Computed values

r2SCAN predicts that Sr2AtO6H [P1] has an effective electron mass at 11° to the c direction of 0.75 m_0, a m_e* (24° from [110]) of 0.82 m_0 and a m_e* (15° from [1−11]) of 1.0 m_0.
r2SCAN+rVV10 predicts that Ga2Se5 [I4/m] has a conduction-band effective mass parallel to the ab plane of 0.30 m_0 and an effective electron mass in the c direction of 0.50 m_0.
r2SCAN gives orthorhombic MnSiPO [Pmc2_1] an effective mass of electrons along the crystallographic a axis of 0.59 m_0, an effective electron mass in the c direction of 1.8 m_0 and an electron effective mass along b of 5.8 m_0.
r2SCAN+rVV10 gives rhombohedral BiSb3Te6 [R-3m] a conduction-band effective mass parallel to the ab plane of 0.13 m_0 and an effective electron mass in the c direction of 0.40 m_0.
r2SCAN gives monoclinic silver niobium oxide AgNb2O6 [P2_1/c] an electron effective mass along b of 3.1 m_0, an electron effective mass along a direction 3° from [100] of 3.8 m_0 and a m_e* at 3° from the ab-plane normal of 13 m_0.
r2SCAN+rVV10 predicts that monoclinic AsSeS [C2/m] has an electron effective mass along a direction 7° from [100] of 0.17 m_0, a m_e* at 7° from the ab-plane normal of 0.77 m_0 and an electron effective mass along b of 1.5 m_0.
r2SCAN+rVV10 gives tetragonal Cs2PdBrCl5 [I4mm] a conduction-band effective mass parallel to the ab plane of 0.95 m_0 and an effective electron mass in the c direction of 0.65 m_0.
r2SCAN+rVV10 predicts that monoclinic C16H20S2Si2 [P2_1/c] has an effective electron mass in the c direction of 2.0 m_0 and an electron effective mass along b of 2.7 m_0.
r2SCAN+rVV10 predicts that Nb3SI4Cl3 [P3m1] has a conduction-band effective mass parallel to the ab plane of 3.8 m_0 and an effective electron mass in the c direction of 1.9 m_0.